| crystal | symmetry | functional | remark | result |
|---|---|---|---|---|
| tetragonal Ag₂ZnI₄ | I-42m | r2SCAN | - | unit cell volume 518.6 Å³; number of formula units Z 2 |
| Ba2FeBiO6 | Fm-3m | AM05 | not the ground state | volume of the unit cell (40 atoms) 564.6 Å³ |
| monoclinic BaNiHfS₃ | P2₁/m | r2SCAN | - | unit cell volume 256.8 Å³; number of formula units Z 2 |
| CdWN2 | P63/mmc | GAM | - | unit-cell volume 97.84 Å³; number of formula units Z 2 |
| tetragonal Cd₂SnSiAs₄ | I-4 | r2SCAN+rVV10 | - | unit-cell volume (16 atoms) 412.2 Å³ |
| cubic PaReO₆ | Fd-3m | r2SCAN | - | unit cell volume (Z = 8) 960.0 Å³ |
| In3GaP3As | Pmm2 | PBEsol | - | unit cell volume 196.5 Å³; number of atoms in the cell 8 |
| tetragonal Li₂ZnSnTe₄ | I-42m | PBEsol | - | unit cell volume 484.4 Å³; number of formula units Z 2; volume per atom 30.27 Å³ |
| triclinic C₁₆H₂₂Br₆F₂N₂Sn | P-1 | rVV10 | - | volume of the unit cell (Z = 1) 595.3 Å³; volume per atom 12.15 Å³ |
| Mg3SbN | Pm-3m | r2SCAN | - | volume of the unit cell 81.95 Å³; number of atoms in the cell 5 |
| rhombohedral ZrPt₃ | R-3m | r2SCAN+rVV10 | - | cell volume V (hexagonal axes) 580.3 Å³; number of atoms in the cell 36; volume per atom 16.12 Å³ |
| tetragonal CSe₂ | P4₂/mnm | r2SCAN+D3(BJ) | - | volume of the conventional unit cell (6 atoms) 184.1 Å³; volume per atom 30.69 Å³ |
| tetragonal V₄WCr | P4/mmm | SevenNet-0 (machine-learned potential) | - | conventional cell volume 80.31 Å³; number of atoms in the cell 6 |
| rhombohedral La₂CoCrO₆ | R-3 | r2SCAN+U | - | cell volume V (hexagonal axes, 30 atoms) 343.2 Å³; volume per atom 11.44 Å³ |
| orthorhombic Nb₃CAs | Pnma | r2SCAN | - | unit-cell volume (Z = 4) 297.4 Å³ |
| tetragonal Y₂BiTe₂ | P4/nmm | r2SCAN+rVV10 | - | volume of the conventional unit cell 298.3 Å³; number of formula units Z 2 |
| orthorhombic Nb₂As | Pnma | r2SCAN | - | volume of the conventional unit cell 204.2 Å³; number of formula units Z 4 |
| cubic Ca₂C | Fm-3m | r2SCAN+rVV10 | - | cell volume V 242.6 Å³; number of formula units Z 4 |
| trigonal Li₂LaScCd₂Sb₄ | P-3m1 | PBEsol | - | unit cell volume (Z = 1) 260.0 Å³; volume per atom 26.00 Å³ |
| orthorhombic BaPbLu₄O₈ | Amm2 | HSE06 | - | cell volume V 415.7 Å³; number of formula units Z 2; volume per atom 14.85 Å³ |
| rhombohedral Sc₂PS | R-3m | r2SCAN | - | unit cell volume (hexagonal axes) 219.6 Å³; number of atoms in the cell 12; volume per atom 18.30 Å³ |
| orthorhombic ordered W₀.₅Mo₀.₅S₂ | Pmma | HSE06+D3 | - | volume of the conventional unit cell 200.5 Å³; number of atoms in the cell 12 |
| orthorhombic AlOF | Pnma | HSE06 | - | cell volume V 374.4 Å³; number of formula units Z 12 |
| Pb4CdS4Te | I4/m | SG4 | - | cell volume (Z = 2) 517.5 Å³ |